Simulation summary

Within r²SCAN+D3(BJ), Bi2Sb2Te3S3 (space group Pm) is found to have a volume of the conventional unit cell of 297.6 Å³, a number of atoms in the cell of 10 and a volume per atom of 29.76 Å³.
Hf2Nb2Zn (space group I4/mmm) was studied in GGA-PBEsol, where its volume of the unit cell equals 182.2 Å³ and its number of formula units Z equals 2.